formula & symmetry & theory & remark & result \\
\hline
Mo$_{2}$NbSi$_{6}$ & C222 & SevenNet-0 (machine-learned potential) & - & volume of the unit cell 251.7 Å³; number of formula units Z 2; volume per atom 13.98 Å³ \\
rock-salt HgTe & Fm-3m & r2SCAN & - & unit cell volume 227.0 Å³; number of atoms in the cell 8 \\
Ni9GaB8 & Cmcm & r2SCAN & - & volume of the unit cell (72 atoms) 609.8 Å³ \\
RhLaF$_{6}$ & R-3 & r2SCAN & - & unit-cell volume (hexagonal axes, Z = 3) 372.3 Å³ \\
NaAcS2 & P63/mmc & HSEsol & - & unit cell volume 220.2 Å³; number of atoms in the cell 8; volume per atom 27.53 Å³ \\
GaIn$_{3}$As$_{2}$BiSb & Cm & PBEsol0 & - & cell volume V 476.4 Å³; number of atoms in the cell 16; volume per atom 29.78 Å³ \\
Na$_{3}$As & Cmcm & r2SCAN+rVV10 & - & unit cell volume (Z = 4) 401.8 Å³ \\
cubic ScF$_{3}$ & - & r2SCAN & - & conventional cell volume (Z = 1) 66.04 Å³; volume per atom 16.51 Å³ \\
WVSi$_{2}$C$_{4}$ & P3m1 & r2SCAN-L & - & conventional cell volume 89.54 Å³; number of atoms in the cell 8 \\
Mn2FeIr2CoGa2 & P-4m2 & HSE06 & - & volume of the unit cell (8 atoms) 110.4 Å³ \\
rocksalt CdO & - & r2SCAN & - & unit cell volume 104.2 Å³; number of atoms in the cell 8 \\
Ta$_{2}$Sc$_{5}$LuO$_{14}$ & C2 & PBEsol & - & unit-cell volume (44 atoms) 511.3 Å³; volume per atom 11.62 Å³ \\
VMnCoGe & P4mm & LDA & - & cell volume 45.15 Å³; number of formula units Z 1 \\
C$_{4}$H$_{4}$O$_{2}$ & P-1 & r2SCAN+D3(BJ) & - & volume of the conventional unit cell 195.0 Å³; number of formula units Z 2; volume per atom 9.751 Å³ \\
KBaZnFeO4 & P-1 & r2SCAN & - & unit-cell volume 1009 Å³; number of atoms in the cell 64 \\
SbOF & P2$_{1}$2$_{1}$2$_{1}$ & r2SCAN+D4 & - & conventional cell volume 200.0 Å³; number of atoms in the cell 12; volume per atom 16.67 Å³ \\
ZrHfN$_{2}$Br$_{2}$ & Pmm2 & MACE-MPA-0+D3(BJ) (machine-learned potential) & - & unit cell volume 124.9 Å³; number of formula units Z 1 \\
Ba2RhAuN & P4/mmm & PET-OMat-S (machine-learned potential) & - & unit cell volume (Z = 1) 128.6 Å³; volume per atom 25.72 Å³ \\
Ho$_{2}$CF$_{2}$ & P-3m1 & r2SCAN & - & unit cell volume 71.80 Å³; number of atoms in the cell 5 \\
Ni$_{4}$RuCo$_{3}$Si$_{4}$ & P-1 & PBEsol & - & unit cell volume (24 atoms) 259.9 Å³ \\
AlInP$_{2}$ & Pna2$_{1}$ & r2SCAN & - & cell volume 366.2 Å³; number of formula units Z 4 \\
Zn$_{3}$Al$_{3}$V$_{2}$ & C222 & HSE06 & doubtful & volume of the unit cell (16 atoms) 236.1 Å³; volume per atom 14.76 Å³ \\
Ta5W4Al & P4/mmm & SevenNet-l3i5 (machine-learned potential) & - & unit cell volume (10 atoms) 169.5 Å³ \\
Ni$_{3}$Pt$_{6}$NbSc$_{2}$ & C2/m & HSE06 & - & unit-cell volume 348.9 Å³; number of formula units Z 2; volume per atom 14.54 Å³ \\
CoRuNb & P6$_{3}$/mmc & HSE12 & - & unit cell volume (6 atoms) 79.89 Å³ \\
Cs2Pb2F3I3 & Pmm2 & PET-MAD-S 1.6 (machine-learned potential) & - & conventional cell volume (Z = 1) 403.2 Å³ \\
V$_{2}$CuSrO$_{7}$ & Pnma & r2SCAN & - & unit-cell volume (Z = 4) 583.4 Å³ \\
Sn$_{2}$CdPbTeSe$_{3}$ & Pmmm & LDA & - & volume of the conventional unit cell (Z = 1) 209.5 Å³; volume per atom 26.19 Å³ \\
NiCs$_{3}$Cl$_{5}$ & C2/m & r2SCAN+U & - & unit-cell volume (Z = 4) 1236 Å³ \\
Ba2ScBiO2Te3 & Cm & SevenNet-0 (machine-learned potential) & - & cell volume V 526.7 Å³; number of formula units Z 2; volume per atom 29.26 Å³ \\
VCuRb$_{2}$S$_{4}$ & Fddd & r2SCAN & - & unit-cell volume (64 atoms) 2358 Å³ \\
Hf2VPd4As4 & Pm & r2SCAN & - & volume of the unit cell (11 atoms) 190.6 Å³ \\